First-principles data

Crystal & Space group & Method & Result \\
\hline
RhAsSe & #198 & r2SCAN+D4 & magnetic moment 0.00 μB per formula unit \\
YAsS & Pnma & DFT (r2SCAN) & magnetic moment 0.00 μB/formula unit \\